PBEsol+DMFT run on Ta3Nb2CrC6 (tantalum niobium chromium carbide) in No. 156, under uniaxial strain of -4.5% in the [1-100] direction finished: electronic specific-heat coefficient γ = 30.96 mJ/(mol K²)
r2SCAN run on intermetallic Ca2MgAu2Ga3 in No. 8 finished: energy above the ground-state hull = 55 meV/atom, E_coh = 3.27 eV atom⁻¹, density of states at the Fermi level = 0.41 per eV per atom, Sommerfeld constant without mass enhancement = 7.68 mJ/(mol K²), crystallographic density D_x = 7.17 g/cc, SOC-corrected formation energy = -0.632 eV atom⁻¹
r2SCAN+rVV10 run on GeTe3TlV in No. 11 finished: energy above the ground-state hull = 59 meV/atom, E_coh = 3.47 eV atom⁻¹, density of states at the Fermi level = 0.11 per eV per atom, Sommerfeld constant without mass enhancement = 1.62 mJ/(mol K²), crystallographic density D_x = 6.71 g/cc, SOC-corrected formation energy = -0.299 eV atom⁻¹
r2SCAN run on As3S4Y8 in No. 12 finished: energy above the ground-state hull = 21 meV/atom, E_coh = 5.50 eV atom⁻¹, density of states at the Fermi level = 0.36 per eV per atom, Sommerfeld constant without mass enhancement = 12.9 mJ/(mol K²), crystallographic density D_x = 4.95 g/cc